DFT results

[r2SCAN+U] calcium cobalt oxide (CaCoO2) (P63mc, no. 186): volume of the unit cell = 105.1 Å³, number of formula units Z = 2, volume per atom = 13.14 Å³
[PET-OMAD-S (machine-learned potential)] In2GaAl2N5 (I-4m2): volume of the unit cell (20 atoms) = 250.3 Å³
[PBE] intermetallic Ta2Ru3Co3 (Pmmm, no. 47): volume of the unit cell (8 atoms) = 107.8 Å³
[r2SCAN+U+rVV10] MnSbF8 (Cmmm, no. 65): volume of the unit cell (Z = 2) = 244.4 Å³
[SevenNet-l3i5 (machine-learned potential)] hafnium selenide (HfSe) (P-6m2, no. 187): volume of the unit cell (Z = 1) = 39.14 Å³
[optPBE-vdW] AgAlSe2 (P-4m2): volume of the unit cell = 102.1 Å³, number of formula units Z = 1
[MACE-MPA-0 (machine-learned potential)] rubidium silver oxide (Rb3AgO2) (Ibam, no. 72): volume of the unit cell = 619.4 Å³, number of formula units Z = 4
[PET-MAD-S 1.6 (machine-learned potential)] intermetallic GaAuBi2 (R3m, no. 160): volume of the unit cell (hexagonal axes, Z = 3) = 384.4 Å³, volume per atom = 32.03 Å³
[r2SCAN] intermetallic Pt2PdGa (Fmmm, no. 69): volume of the unit cell = 476.0 Å³, number of atoms in the cell = 32
[r2SCAN] intermetallic CaYPd6 (P4/mmm, no. 123): volume of the unit cell = 137.3 Å³, number of formula units Z = 1, volume per atom = 17.16 Å³
[r2SCAN] scandium ruthenium selenide (Sc6RuSe2) (P-62m, no. 189): volume of the unit cell = 180.9 Å³, number of formula units Z = 1, volume per atom = 20.10 Å³
[GFN1-xTB (tight binding)] 2H-niobium(IV) selenide (remark: doubtful: it relaxed to a cell whose proportions differ from the given one's by over 8%): volume of the unit cell = 105.0 Å³, number of formula units Z = 2
[HSE06] Zr4B2SbS (P-6m2, no. 187): volume of the unit cell = 140.2 Å³, number of atoms in the cell = 8
[HSE06+D3] Cd7PbCl12F6 (P312, no. 149): volume of the unit cell (26 atoms) = 554.6 Å³
[r2SCAN+D3(BJ)] C18H18Br2N2O2 (P-1, no. 2): volume of the unit cell = 420.7 Å³, number of atoms in the cell = 42
[PBEsol] intermetallic Co4Hf3Ga (Im-3m, no. 229): volume of the unit cell = 227.0 Å³, number of atoms in the cell = 16
[LDA] hafnium aluminum boride (Hf3Al4B2) (R32, no. 155): volume of the unit cell (hexagonal axes) = 393.2 Å³, number of atoms in the cell = 27
[PBE] calcium pentafluoroaluminate (Cm, no. 8): volume of the unit cell = 192.9 Å³, number of formula units Z = 2
[MACE-MPA-0 (machine-learned potential)] zinc cadmium aluminum oxide (ZnCdAl4O8) (F-43m, no. 216): volume of the unit cell = 575.2 Å³, number of formula units Z = 4
[PBEsol] barium silver arsenide (BaAgAs) (P63/mmc, no. 194): volume of the unit cell (6 atoms) = 161.5 Å³, volume per atom = 26.92 Å³
[r2SCAN] Ca2MgN2 (Cmc21): volume of the unit cell = 295.0 Å³, number of formula units Z = 4
[r2SCANh] Y18Cu6TiSi5S42 (R3): volume of the unit cell (hexagonal axes) = 4350 Å³, number of atoms in the cell = 216
[r2SCAN] vanadium nickel platinum silicide (VNiPtSi3) (I212121, no. 24): volume of the unit cell (Z = 4) = 351.6 Å³
[GFN1-xTB (tight binding)] Bi4Sb2Te9 (Cm, no. 8): volume of the unit cell (Z = 2) = 903.5 Å³